Simulation summary

Compound, Space group, System, Functional, Remark, Result, observed
Y5Ir2O12, "C2/m, #12", "neutral vacancy on the oxygen sublattice, site 4i at 0.0 0 0.32, O-rich", DFT-r2SCAN, -, defect formation energy 3.0 eV, -
calcium orthostannate, "Pbam, #55", -, r2SCAN+D3(BJ), -, calculated minimum vertical band gap 3.587 eV, band gap = 5.05 eV
CdSiN2, I-42d, at 4 GPa, DFT-HSE06, -, calculated minimum vertical band gap 3.793 eV, -
Ca3Au2, P4/mbm, -, DFT-r2SCAN, -, electron count per formula unit in the interstitial region 0.10, -
YPd7Si2, "I4/mmm, #139", -, DFT-r2SCAN, -, unscreened intraband plasma energy 4.20 eV; lowest bare plasma energy over all polarisations 3.96 eV; solar absorptance α_s (opaque) 45 %; visible light transmission (VLT) through a 10 nm film 20 %; width of the hyperbolic region 0.00 eV; avg. Im ε_inter for λ from 800 to 2500 nm 25, -
P-3m1 CaZn2P2(0001) on P63/mmc MoSe2(0001), -, -, r2SCAN+rVV10 with HSE06 band edges, -, valence band offset (CaZn2P2 relative to MoSe2) 0.686 eV; conduction band offset (CaZn2P2 relative to MoSe2) 0.782 eV, -
La2MnAuC, "P4/mmm, #123", -, DFT-r2SCAN, -, DOS at the Fermi level 0.63 per eV per atom, -
magnesium thioaluminate, "R-3m, #166", -, r2SCAN+D3(BJ), doubtful: two programs disagree under rev-vdW-DF2, lattice thermal conductivity parallel to c (300 K) 2.005 W/m·K, -
Rb2Pa2O5F2, I4/mmm, -, DFT-HSE06, -, calculated direct gap E_g^dir 4.90 eV; calculated band gap in the presence of spin-orbit coupling 4.04 eV; calculated lowest direct bandgap including spin-orbit interaction 4.32 eV, -
BaPtAgSb2, P4/nmm, -, r2SCAN+rVV10, -, 400–700 nm absorption cross section per volume of a sphere in water in the small-particle limit 18 μm²/μm³; 700–1350 nm absorption cross section per volume of a sphere in water in the small-particle limit 9.5 μm²/μm³, -
LaIrRh, Imma, -, HSEsol, -, cell volume per atom 18 Å³/atom, -
Y2CuZn4Al3, "P-4m2, #115", -, DFT-r2SCAN, "metallic, and in good metals electrons carry most of the heat", K/μ 2.01; P-wave velocity V_P 5.16 km/s; transverse wave speed c_T 2.82 km/s; average elastic wave velocity v_m 3.15 km/s; Θ_D 358 K; minimum lattice thermal conductivity κ_min 0.88 W/m·K, -
Mn2Se3, R-3m, -, r2SCAN+rVV10, -, perceptual lightness L* 67; redness (a*) 9; b* 12; CIELAB chroma 15, -
CoF2(110) [P4_2/mnm] deposited on Ag3PS4(100) [Pmn2_1], -, -, r2SCAN+rVV10 with HSE06 band edges, -, valence band offset (CoF2 relative to Ag3PS4) -0.883 eV; conduction band offset (CoF2 relative to Ag3PS4) 1.79 eV, -
Sr4MgIn, "P4/mmm, #123", -, DFT-r2SCAN, -, bulk resistivity times mean free path along the axis where the product is largest 64.3 ×10⁻¹⁶ Ω m²; transport spin polarization P_t 9 %, -
KCuAuBr6, P1, -, r2SCAN+rVV10, -, d_NN(Cu–Br) 2.35 angstrom; d_NN(Au–Br) 2.43 angstrom; d_NN(K–Br) 3.17 angstrom, -